First-principles data

Within r²SCAN+rVV10, HfPtS4 in P2/m is found to have a conventional cell volume (6 atoms) of 123.6 Å³.
Within PET-OMat-S (machine-learned potential), Sn3Ge5 in P-43m is found to have a conventional cell volume of 227.8 Å³ and a number of formula units Z of 1.
Within SevenNet-0 (machine-learned potential), brannerite-type CuV2O6 in C2/m (remark: not the ground state) is found to have a conventional cell volume of 231.2 Å³, a number of formula units Z of 2 and a volume per atom of 12.84 Å³.
Zr3GeN in Cmcm was studied in DFT-r2SCAN, where its conventional cell volume equals 337.8 Å³, its number of formula units Z equals 4 and its volume per atom equals 16.89 Å³.